Calculated properties

Q: What does r²SCAN give for MgFeTi4O10 (space group Amm2)?
A: The density is 3.93 g/cm³, the energy above competing phases is 9 meV/atom and the cohesive energy is 6.40 eV/atom.
Measurements on Mg0.5Fe0.5Ti2O5 (alloy, pseudobrookite, Cmcm) find a density of 3.904 g/cm³ (X-ray).